First-principles data

Formula	Symmetry	System	Method	Result
KLiZn3O4	#8	element: K	r2SCAN, harmonic	ratio of the lowest phonon gap's upper edge to its lower (1 if there is no gap) by r2SCAN 1.02; zero-point energy by r2SCAN 56.3 meV per atom; vibrational entropy at 298 K by r2SCAN 206.1 J/(mol K); mean frequency of K's vibrations by r2SCAN 143 cm⁻¹; mean force constant of K by r2SCAN 51 N/m; root-mean-square displacement of K along one axis at 0 K by r2SCAN 0.0571 Å
CoNiV2Sb4	#162	-	PBEsol+DMFT	electronic heat capacity coefficient γ 28.944 mJ/(mol K²)
Sr2CuAs2	#12	-	r2SCAN+rVV10	energy above hull 62 meV/atom; cohesive energy 3.85 eV/atom; states at Fermi level 0.04 per eV per atom; unenhanced Sommerfeld coefficient 0.45 mJ/(mol K²); density 5.24 g/cm³
ScAlNb2O8	#3	-	DFT-PBEsol	mean electronic relative permittivity 5.297; mean linear thermal expansion coefficient at 300 K 4.608 10⁻⁶/K; mean Grüneisen parameter at 300 K 0.952; heat capacity at constant pressure at 300 K 220.3 J/(mol K); entropy at 298.15 K 191.2 J/(mol K); long-wavelength refractive index (mean over directions) 2.301